Simulation summary

[rev-vdW-DF2] BeH2 (Cmce): calculated band gap = 3.85 eV
[r²SCAN+rVV10 with HSE06 band edges] cubic Li₂Te(111)/cubic SnF₃(111) junction: valence-band offset (Li₂Te minus SnF₃) = 2.13 eV, conduction-band offset (Li₂Te minus SnF₃) = 1.08 eV
[r2SCAN] barium cuprate (Cmcm): E_hull = 21 meV/atom, atomisation energy per atom = 4.75 eV atom⁻¹, crystallographic density D_x = 5.97 g/cm3
[r2SCAN] PrNiGe (Pnma) (remark: metallic, and in good metals electrons carry most of the heat): κ_e (Wiedemann–Franz, 300 K) = 6.0 W m-1 K-1, Pugh's ductility index (B/G) = 1.85, longitudinal sound velocity = 3.95 km s⁻¹, transverse sound velocity = 2.21 km s⁻¹, mean sound speed = 2.46 km s⁻¹, θ_D = 273 K, minimum lattice contribution to the thermal conductivity = 0.65 W m-1 K-1